Calculated properties

When In substituting for Sn (In$_\text{Sn}$) in Nb$_2$NiRuSn$_2$ [I-42d] (growth conditions most conducive to defect formation) is calculated with r2SCAN with HSE06 band edges, the E$_{form}$ at the VBM (q = 0) is 1.05 eV and the E$_{form}$ at the VBM (q = -1) is 1.05 eV.
When C substituting for N (C$_\text{N}$) in ordered Ga$_{0.25}$Al$_{0.75}$N [Cm] (2a site, fractional coordinates 0.44, 0, 0.76, growth limit where the defect forms most readily) is calculated with r2SCAN with HSE06 band edges, the E$_{form}$ at the VBM (q = +3) is 2.34 eV, the E$_{form}$ at the VBM (q = 0) is 3.26 eV and the E$_{form}$ at the VBM (q = -1) is 4.93 eV.
We ran r2SCAN with HSE06 band edges on C substituting for P (C$_\text{P}$) in CuAl$_3$P$_2$Se$_2$ [P-4m2] (growth conditions most conducive to defect formation) and found that its E$_{form}$ at the VBM (q = 0) is 1.97 eV and its E$_{form}$ at the VBM (q = -1) is 2.15 eV.
We ran r2SCAN with HSE06 band edges on a Mg vacancy (V$_\text{Mg}$) in MgSnN$_2$ [I-42d] (in equilibrium with the host's decomposition products) and found that its E$_{form}$ at the VBM (q = +4) is 3.16 eV, its E$_{form}$ at the VBM (q = +3) is 2.95 eV, its E$_{form}$ at the VBM (q = +2) is 3.27 eV, its E$_{form}$ at the VBM (q = +1) is 5.02 eV, its E$_{form}$ at the VBM (q = -1) is 7.16 eV and its E$_{form}$ at the VBM (q = -2) is 8.92 eV.
We ran r2SCAN+rVV10 with HSE06 band edges on N substituting for S (N$_\text{S}$) in Ag$_2$HgGeTe$_2$S$_2$ [C2] (growth conditions most conducive to defect formation) and found that its E$_{form}$ at the VBM (q = 0) is 3.21 eV and its E$_{form}$ at the VBM (q = -1) is 3.34 eV.
We ran r2SCAN with HSE06 band edges on a native N interstitial (N$_\text{i}$) in Y$_2$(CN$_2$)$_3$ [C2/m] (in equilibrium with the host's decomposition products) (remark: further charges may be stable) and found that its E$_{form}$ at the VBM (q = +2) is 2.62 eV, its E$_{form}$ at the VBM (q = +1) is 2.89 eV, its E$_{form}$ at the VBM (q = 0) is 4.09 eV, its E$_{form}$ at the VBM (q = -1) is 6.10 eV and its E$_{form}$ at the VBM (q = -2) is 9.25 eV.
We ran r2SCAN with HSE06 band edges on H at an interstitial site (H$_\text{i}$) in Ta$_2$Pd$_3$Se$_8$ [Pbam] (growth conditions most conducive to defect formation) (remark: further charges may be stable) and found that its E$_{form}$ at the VBM (q = +1) is 0.60 eV.
We ran r2SCAN+rVV10 with HSE06 band edges on a Sb-on-S antisite defect (Sb$_\text{S}$) in CdAl$_4$Sb$_4$S [R3m] (growth conditions most conducive to defect formation) and found that its E$_{form}$ at the VBM (q = 0) is 0.77 eV and its E$_{form}$ at the VBM (q = -1) is 0.82 eV.